| Formula | Symmetry | Functional | Result |
|---|---|---|---|
| LaPd2Ga2 | P4/nmm | r2SCAN meta-GGA | convex hull distance ΔE_hull 0.0 meV/atom; cohesive energy per atom 4.43 eV per atom; DOS(EF) 0.65 per eV per atom; band-structure Sommerfeld coefficient γ_band 7.60 mJ/(mol K²); ρ 8.32 g/cc |
| BaFeRuO6 | P312 | r²SCAN+U | convex hull distance ΔE_hull 96 meV/atom; DOS(EF) 0.15 per eV per atom; band-structure Sommerfeld coefficient γ_band 3.24 mJ/(mol K²); ρ 4.93 g/cc |
| CoNiAs | P4/nmm | r2SCAN meta-GGA | convex hull distance ΔE_hull 102 meV/atom; cohesive energy per atom 4.20 eV per atom; DOS(EF) 0.27 per eV per atom; band-structure Sommerfeld coefficient γ_band 1.92 mJ/(mol K²); ρ 8.68 g/cc |
| Ca2AlO4 | I4/mmm | r2SCAN meta-GGA | convex hull distance ΔE_hull 86 meV/atom; cohesive energy per atom 5.70 eV per atom; DOS(EF) 0.40 per eV per atom; band-structure Sommerfeld coefficient γ_band 6.58 mJ/(mol K²); ρ 3.54 g/cc |
| Sc6In2ON | Fm-3m | r2SCAN meta-GGA | convex hull distance ΔE_hull 0.0 meV/atom; cohesive energy per atom 5.11 eV per atom; DOS(EF) 0.57 per eV per atom; band-structure Sommerfeld coefficient γ_band 13.5 mJ/(mol K²); ρ 5.00 g/cc |
| Ba2AuZn | Amm2 | r2SCAN meta-GGA | convex hull distance ΔE_hull 18 meV/atom; cohesive energy per atom 2.72 eV per atom; DOS(EF) 0.82 per eV per atom; band-structure Sommerfeld coefficient γ_band 7.72 mJ/(mol K²); ρ 6.45 g/cc; ΔEf with SOC -0.484 eV per atom |
| Ba2SrRuO6 | Fm-3m | r2SCAN meta-GGA | convex hull distance ΔE_hull 14 meV/atom; cohesive energy per atom 5.26 eV per atom; DOS(EF) 0.64 per eV per atom; band-structure Sommerfeld coefficient γ_band 15.1 mJ/(mol K²); ρ 5.95 g/cc |
| VRuAs | P-62m | r2SCAN meta-GGA | convex hull distance ΔE_hull 30 meV/atom; cohesive energy per atom 5.05 eV per atom; DOS(EF) 0.55 per eV per atom; band-structure Sommerfeld coefficient γ_band 3.90 mJ/(mol K²); ρ 8.59 g/cc |
| CaMg2 | P63/mmc | r2SCAN meta-GGA | convex hull distance ΔE_hull 0.0 meV/atom; cohesive energy per atom 1.97 eV per atom; DOS(EF) 0.57 per eV per atom; band-structure Sommerfeld coefficient γ_band 3.99 mJ/(mol K²); ρ 1.74 g/cc |
| ZrNiP | P-6m2 | r2SCAN meta-GGA | convex hull distance ΔE_hull 0.0 meV/atom; cohesive energy per atom 5.83 eV per atom; DOS(EF) 0.60 per eV per atom; band-structure Sommerfeld coefficient γ_band 4.23 mJ/(mol K²); ρ 6.80 g/cc |
| Y3Zn3Al2 | Cmcm | r2SCAN meta-GGA | convex hull distance ΔE_hull 11 meV/atom; cohesive energy per atom 3.47 eV per atom; DOS(EF) 0.63 per eV per atom; band-structure Sommerfeld coefficient γ_band 11.92 mJ/(mol K²); ρ 5.06 g/cc |
| FeRuRhSn | F-43m | r2SCAN meta-GGA | convex hull distance ΔE_hull 0.0 meV/atom; cohesive energy per atom 5.17 eV per atom; DOS(EF) 0.52 per eV per atom; band-structure Sommerfeld coefficient γ_band 4.88 mJ/(mol K²); ρ 10.54 g/cc; ΔEf with SOC -0.247 eV per atom |